According to PBEsol, hexagonal SnC (tin carbide) (P6₃mc, No. 186) has a cell volume of 126.8 Å³ and a number of atoms in the cell of 8.

According to r2SCAN+rVV10, orthorhombic BaAg₂Te₂ (barium silver telluride) (Pnma, No. 62) has a unit cell volume of 593.6 Å³ and a number of formula units Z of 4.

According to HSE06+D3, monoclinic CuO (C2/c, No. 15) has a unit-cell volume (Z = 4) of 80.16 Å³.

At the PBEsol level, trigonal Ti₃Al₃Si₂C₄ (P3̄m1, No. 164) shows a unit cell volume (Z = 1) of 141.1 Å³.

At the HSE12 level, chalcopyrite MgSnAs₂ (I4̄2d, No. 122) shows a conventional cell volume (Z = 4) of 437.3 Å³.

According to r2SCAN, akimotoite (MgSiO3) (R-3) has a cell volume (hexagonal axes) of 262.8 Å³ and a number of atoms in the cell of 30.

At the LDA level, monoclinic LaBiO₂S (P2₁/m, No. 11) shows a unit cell volume of 192.2 Å³, a number of atoms in the cell of 10 and a volume per atom of 19.22 Å³.

At the PBEsol level, orthorhombic La₂TeSeHF (Imm2, No. 44) shows a cell volume V of 511.6 Å³, a number of atoms in the cell of 24 and a volume per atom of 21.32 Å³.

At the PBE level, rhombohedral Mg₃N₂ (magnesium nitride) (R3̄c, No. 167) shows a volume of the unit cell (hexagonal axes, 30 atoms) of 368.4 Å³.

At the LDA level, tetragonal NaAlZrO₄ (sodium aluminum zirconium oxide) (I4̄, No. 82) shows a cell volume V (14 atoms) of 219.3 Å³.

According to r2SCAN, rock salt LiCl has a unit-cell volume of 133.6 Å³ and a number of atoms in the cell of 8.

According to r2SCAN, trigonal Tl₃Sc(AsO₄)₂ (P3̄m1, No. 164) has a cell volume V of 227.2 Å³ and a number of formula units Z of 1.

According to r2SCAN, monoclinic intermetallic Sc₂Hf₂Pd₉Pt₃ (Cm, No. 8) has a volume of the unit cell of 505.3 Å³, a number of atoms in the cell of 32 and a volume per atom of 15.79 Å³.

At the RPBE level, HfZrO4 (P-4m2) shows a volume of the conventional unit cell of 70.61 Å³, a number of atoms in the cell of 6 and a volume per atom of 11.77 Å³.

According to PET-OMAD-S (machine-learned potential), La2InSi2 (Immm) has a conventional cell volume (Z = 2) of 240.5 Å³ and a volume per atom of 24.05 Å³.

According to revPBE+D3, β-LiGaO₂ has a volume of the unit cell of 172.8 Å³ and a number of formula units Z of 4.

At the BLYP level, YAP (YAlO₃) shows a conventional cell volume (20 atoms) of 214.2 Å³.

According to r2SCAN, hexagonal La₇Pd₅In₆Ge₃ (lanthanum palladium indium germanide) (P6̄, No. 174) has a unit cell volume of 518.3 Å³ and a number of formula units Z of 1.

At the HSE06 level, hexagonal K₆AsBi (P6̄m2, No. 187) shows a volume of the unit cell (8 atoms) of 333.3 Å³ and a volume per atom of 41.67 Å³.

At the PBEsol level, orthorhombic HfTaSi₂ (hafnium tantalum silicide) (Pmmm, No. 47) shows a unit-cell volume (Z = 1) of 64.61 Å³.

According to r2SCAN, Ca2MgRh2 (Immm) has a unit-cell volume (10 atoms) of 212.9 Å³ and a volume per atom of 21.29 Å³.

According to r2SCAN, tetragonal Y₄Sb₃O (P4/nmm, No. 129) has a volume of the unit cell (16 atoms) of 414.9 Å³ and a volume per atom of 25.93 Å³.

At the r2SCAN level, Pb2Ti3O8 (Cmc21) shows a unit cell volume (52 atoms) of 742.6 Å³.

According to r2SCAN, orthorhombic intermetallic La₃Cu (Imm2, No. 44) has a cell volume of 241.9 Å³ and a number of formula units Z of 2.